Calculated properties

With r2SCAN+U, we obtain for CuF$_6$PbRb$_2$ (I4/m, #87) a conventional cell volume (Z = 2) of 344.0 Å³ and a volume per atom of 17.20 Å³.
With GGA-PBE, we obtain for ordered Ta$_{0.75}$Nb$_{0.25}$Si (Pmmm, #47) a unit cell volume of 136.5 Å³ and a number of atoms in the cell of 8.